Simulation summary

| crystal | space group | theory | result |
|---|---|---|---|
| Ag<sub>3</sub>Cd<sub>2</sub>PO<sub>6</sub> | No. 12 | DFT-PBEsol | unit cell volume 316.9 Å³; number of atoms in the cell 24 |
| Sc3ZrPd2 | P4/mmm | DFT-PBEsol | unit cell volume (Z = 1) 114.5 Å³ |
| Sr<sub>2</sub>MgWO<sub>6</sub> | No. 225 | PET-OMat-S+D3(BJ) (machine-learned potential) | unit cell volume (Z = 4) 505.6 Å³ |
| FrWCl<sub>7</sub> | No. 194 | DFT (r2SCAN) | unit cell volume 702.7 Å³; number of formula units Z 2 |